Computed values

orthorhombic CdO10V4 in #38 by PET-OMat-S (machine-learned potential) → cell volume 467.3 Å³, number of atoms in the cell 30
monoclinic C2Sc2W in #15 by r2SCAN → cell volume 279.6 Å³, number of formula units Z 4
tetragonal Ag2AlBO4 in #82 by HSE06 → cell volume (16 atoms) 174.3 Å³
orthorhombic CoNiZr2 in #38 by GAM → cell volume (Z = 2) 134.1 Å³
tetragonal GeO4Sn in #119 by PET-OMat-S (machine-learned potential) → cell volume (12 atoms) 150.7 Å³
orthorhombic GeO4Si in #20 by PBEsol → cell volume 351.4 Å³, number of atoms in the cell 24
orthorhombic VW in #65 by SevenNet-0 (machine-learned potential) → cell volume 59.54 Å³, number of atoms in the cell 4, volume per atom 14.88 Å³
tetragonal Cu2O4V in #141 by r2SCAN → cell volume 312.8 Å³, number of formula units Z 4
monoclinic Hg2SSeTe6Zn6 in #8 by SevenNet-l3i5 (machine-learned potential) → cell volume 938.2 Å³, number of formula units Z 2
ZrGe2Si3N8 in C2 by rSCAN → cell volume (28 atoms) 307.8 Å³
cubic F6KLiRhTl in #216 by PBEsol → cell volume (40 atoms) 536.4 Å³
hexagonal AgPdZn6 in #187 by r2SCAN → cell volume 114.4 Å³, number of formula units Z 1
monoclinic As4Fe4RbSr in #12 by PBEsol → cell volume (Z = 2) 374.3 Å³
tetragonal GePtSi3V3 in #99 by PET-MAD-S 1.6 (machine-learned potential) → cell volume (Z = 1) 106.8 Å³, volume per atom 13.34 Å³
orthorhombic CaCoNiSi2 in #74 by PBEsol → cell volume 585.8 Å³, number of formula units Z 8
YBiV2O8 in I-4m2 by mBEEF → cell volume (Z = 2) 334.7 Å³
tetragonal PtSi3Sm in #107 by PBE → cell volume 180.3 Å³, number of atoms in the cell 10
rock-salt GeSe in Fm-3m by PET-MAD-S 1.6 (machine-learned potential) → cell volume (Z = 4) 179.2 Å³
Cd2As3I in C2/c by r2SCAN → cell volume (Z = 4) 652.8 Å³, volume per atom 27.20 Å³
monoclinic Cd8SSeTe6 in #6 by Stillinger-Weber (force field) → cell volume 510.7 Å³, number of formula units Z 1, volume per atom 31.92 Å³
orthorhombic AgPdTi4 in #65 by HSE06 → cell volume 198.0 Å³, number of atoms in the cell 12
B4O4F4 in I4/mmm by r²SCAN0 → cell volume (Z = 2) 324.0 Å³
orthorhombic FeOCl (iron oxychloride) in #29 by r²SCAN+U → cell volume (12 atoms) 256.3 Å³, volume per atom 21.36 Å³
orthorhombic CdLi2Se2SiTe2 in #42 by PBEsol → cell volume (32 atoms) 843.4 Å³